Simulation summary

Sc₃C₂Sb in P6₃/mmc by r²SCAN -> ⟨V_Bader⟩(Sc) 10.4 Å³, ⟨V_Bader⟩(C) 17.8 Å³, ⟨V_Bader⟩(Sb) 32.7 Å³
C20H10Br2O5 in Cc by r²SCAN+rVV10 -> ⟨V_Bader⟩(C) 10.3 Å³, ⟨V_Bader⟩(H) 6.2 Å³, ⟨V_Bader⟩(O) 14.9 Å³, ⟨V_Bader⟩(Br) 35.4 Å³
Zr₄AcLa₃O₁₄ in R3̄m by r²SCAN -> ⟨V_Bader⟩(La) 18.4 Å³, ⟨V_Bader⟩(Ac) 20.7 Å³, ⟨V_Bader⟩(Zr) 10.2 Å³, ⟨V_Bader⟩(O) 14.6 Å³
InPbI₂Cl in Cmcm by r²SCAN+rVV10 -> ⟨V_Bader⟩(Pb) 26.1 Å³, ⟨V_Bader⟩(In) 30.4 Å³, ⟨V_Bader⟩(I) 46.7 Å³, ⟨V_Bader⟩(Cl) 33.9 Å³
Ru₄Cu₃NaO₁₂ in Im3̄ by r²SCAN+U -> ⟨V_Bader⟩(Na) 7.7 Å³, ⟨V_Bader⟩(Cu) 9.2 Å³, ⟨V_Bader⟩(Ru) 10.3 Å³, ⟨V_Bader⟩(O) 10.5 Å³
CaN₂H₆Br₂ in C2/m by r²SCAN+rVV10 -> ⟨V_Bader⟩(Ca) 13.3 Å³, ⟨V_Bader⟩(N) 19.4 Å³, ⟨V_Bader⟩(H) 4.2 Å³, ⟨V_Bader⟩(Br) 43.2 Å³
Ag₂IrLa₄ in C2/m by r²SCAN -> ⟨V_Bader⟩(La) 30.2 Å³, ⟨V_Bader⟩(Ir) 34.9 Å³, ⟨V_Bader⟩(Ag) 30.4 Å³
Cs₃AsO₃S in P2₁/m by r²SCAN+rVV10 -> ⟨V_Bader⟩(Cs) 34.9 Å³, ⟨V_Bader⟩(As) 9.4 Å³, ⟨V_Bader⟩(O) 17.7 Å³, ⟨V_Bader⟩(S) 34.9 Å³
Pt₃PdTi₂ in Cmmm by r²SCAN -> ⟨V_Bader⟩(Ti) 9.4 Å³, ⟨V_Bader⟩(Pd) 15.2 Å³, ⟨V_Bader⟩(Pt) 18.9 Å³
SnCrF₄ in C2/c by r²SCAN+U -> ⟨V_Bader⟩(Cr) 10.9 Å³, ⟨V_Bader⟩(Sn) 21.3 Å³, ⟨V_Bader⟩(F) 13.6 Å³
orthorhombic NiLi₂O₂ by r²SCAN+U -> ⟨V_Bader⟩(Li) 2.9 Å³, ⟨V_Bader⟩(Ni) 13.3 Å³, ⟨V_Bader⟩(O) 13.5 Å³
In₉Pd₂Ca₃ in Immm by r²SCAN -> ⟨V_Bader⟩(Ca) 15.2 Å³, ⟨V_Bader⟩(Pd) 23.2 Å³, ⟨V_Bader⟩(In) 26.9 Å³
FeHf₃Sc₃Te₂ in Amm2 by r²SCAN -> ⟨V_Bader⟩(Sc) 12.8 Å³, ⟨V_Bader⟩(Hf) 20.8 Å³, ⟨V_Bader⟩(Fe) 23.5 Å³, ⟨V_Bader⟩(Te) 33.4 Å³
YLaTe₆ in Amm2 by r²SCAN+rVV10 -> ⟨V_Bader⟩(La) 22.0 Å³, ⟨V_Bader⟩(Y) 16.4 Å³, ⟨V_Bader⟩(Te) 35.1 Å³
InAgP₂Se₆ in P3̄1c by r²SCAN+rVV10 -> ⟨V_Bader⟩(Ag) 19.5 Å³, ⟨V_Bader⟩(In) 17.0 Å³, ⟨V_Bader⟩(P) 15.0 Å³, ⟨V_Bader⟩(Se) 29.7 Å³
Ir₂ScY in Cmmm by r²SCAN -> ⟨V_Bader⟩(Y) 12.8 Å³, ⟨V_Bader⟩(Sc) 10.1 Å³, ⟨V_Bader⟩(Ir) 25.1 Å³
La2Zn4GeSi3 in P-4m2 by r²SCAN -> ⟨V_Bader⟩(La) 22.2 Å³, ⟨V_Bader⟩(Zn) 15.4 Å³, ⟨V_Bader⟩(Ge) 20.6 Å³, ⟨V_Bader⟩(Si) 21.5 Å³
CaPt2Si in Pnma by r²SCAN -> ⟨V_Bader⟩(Ca) 12.2 Å³, ⟨V_Bader⟩(Pt) 22.9 Å³, ⟨V_Bader⟩(Si) 12.0 Å³
Sn₃Mg in Pm3̄m by r²SCAN -> ⟨V_Bader⟩(Mg) 8.6 Å³, ⟨V_Bader⟩(Sn) 31.1 Å³
NiAgTe in P4/nmm by r²SCAN -> ⟨V_Bader⟩(Ag) 18.6 Å³, ⟨V_Bader⟩(Ni) 11.9 Å³, ⟨V_Bader⟩(Te) 25.4 Å³
BiCu6O8 in Fm-3m by r²SCAN+U -> ⟨V_Bader⟩(Bi) 14.2 Å³, ⟨V_Bader⟩(Cu) 14.2 Å³, ⟨V_Bader⟩(O) 12.1 Å³
IrNbTi₄ in C2/m by r²SCAN -> ⟨V_Bader⟩(Ti) 12.2 Å³, ⟨V_Bader⟩(Nb) 21.6 Å³, ⟨V_Bader⟩(Ir) 27.6 Å³
YSc4Mg in P4/mmm by r²SCAN -> ⟨V_Bader⟩(Y) 26.4 Å³, ⟨V_Bader⟩(Sc) 23.7 Å³, ⟨V_Bader⟩(Mg) 27.2 Å³
AuCu₆Ge₂ in Immm by r²SCAN -> ⟨V_Bader⟩(Cu) 11.8 Å³, ⟨V_Bader⟩(Au) 18.6 Å³, ⟨V_Bader⟩(Ge) 15.4 Å³